{"formula": "MoReS₃Se", "sg": "Pm", "case": "nanosheet, 1 ML", "xc": "rVV10", "cleaving energy [J m-2]": 0.50}
{"formula": "HfZrS2Se2", "sg": "Cm", "case": "sheet, 2 layers", "xc": "PBE+D3(BJ)", "cleaving energy [J m-2]": 0.43}
{"formula": "C (carbon)", "sg": "R-3m", "case": "nanosheet, 5L", "xc": "rev-vdW-DF2", "remark": "doubtful: the k-mesh, or the interpolation on it, may be too coarse", "cleaving energy [J m-2]": 0.41}
{"formula": "GaS", "sg": "R-3m", "case": "sheet, 1 layer", "xc": "LDA", "cleaving energy [J m-2]": 0.14}